According to DFT (r2SCAN), ZrMgN₂ (I4₁/amd) has a r2SCAN phonon thermal conductivity in the a direction at 300 K from Boltzmann transport theory of 13.02 W m⁻¹ K⁻¹, a b-axis κl at T = 300 K obtained by solving the BTE with the r²SCAN functional of 13.02 W m⁻¹ K⁻¹, a c-axis lattice thermal conductivity at 300 K from the Boltzmann transport equation with r2SCAN of 10.46 W m⁻¹ K⁻¹, a thermal-conductivity-weighted median phonon mean free path at 300 K from r2SCAN BTE calculations of 106.2 nm, a mean κ_lat at 300 K with no phonon–isotope scattering (r2SCAN phonon BTE) of 12.42 W m⁻¹ K⁻¹ and a Γ_4ph/Γ_total of heat-carrying phonons at 300 K (r2SCAN, BTE) of 10.2 %.